DFT results

Rb2CeAs2O6 (P-3m1) by r²SCAN => unit cell volume 229.1 Å³, number of formula units Z 1, volume per atom 20.83 Å³